Calculated properties

We ran r²SCAN+rVV10 on AgMg2AlSe4 (space group I-42m) and found that its gap slope with pressure is 72.7 meV/GPa, its calculated gap slope with log volume is -4.03 eV, its calculated least direct gap slope with log volume is -3.76 eV and its hydrostatic bulk modulus is 55.5 GPa.

When SrSe₂F₁₀ (space group C2/c) is calculated with r²SCAN+rVV10, the gap slope with pressure is -42.8 meV/GPa, the calculated gap slope with log volume is 1.27 eV, the calculated least direct gap slope with log volume is 0.80 eV and the hydrostatic bulk modulus is 29.6 GPa.

We ran r2SCAN on Rb2PbO3 (space group Pnma) and found that its gap slope with pressure is 50.2 meV/GPa, its calculated gap slope with log volume is -2.16 eV, its calculated least direct gap slope with log volume is -2.22 eV and its hydrostatic bulk modulus is 43.0 GPa.

We ran r²SCAN+rVV10 on KSn3As3 (space group Pnma) and found that its gap slope with pressure is -169 meV/GPa, its calculated gap slope with log volume is 3.49 eV, its calculated least direct gap slope with log volume is 2.42 eV and its hydrostatic bulk modulus is 20.7 GPa.

When BaLaAs2S6 (space group P21/c) is calculated with r²SCAN+rVV10, the gap slope with pressure is -140 meV/GPa, the calculated gap slope with log volume is 4.57 eV, the calculated least direct gap slope with log volume is 2.22 eV and the hydrostatic bulk modulus is 32.7 GPa.

We ran r2SCAN on WO₃ (space group P2₁/c) and found that its gap slope with pressure is 74.4 meV/GPa, its calculated gap slope with log volume is -2.95 eV, its calculated least direct gap slope with log volume is -2.92 eV and its hydrostatic bulk modulus is 39.6 GPa.

We ran r²SCAN+rVV10 on ordered Rb₀.₅K₂.₅As (space group P3m1) and found that its gap slope with pressure is 85.9 meV/GPa, its calculated gap slope with log volume is -1.30 eV, its calculated least direct gap slope with log volume is -1.91 eV and its hydrostatic bulk modulus is 15.2 GPa.

When bytízite (Cu₃SbSe₃) is calculated with r2SCAN, the gap slope with pressure is -25.0 meV/GPa, the calculated gap slope with log volume is 1.43 eV, the calculated least direct gap slope with log volume is 0.09 eV and the hydrostatic bulk modulus is 57.0 GPa.